We ran rVV10 on C5H4Br2OS2 (space group C2/c) and found that its cell volume V (56 atoms) is 823.3 Å³.
When CaLaAlHfO6 (space group Pc) is calculated with DFT-r2SCAN, the cell volume V (Z = 2) is 238.2 Å³ and the volume per atom is 11.91 Å³.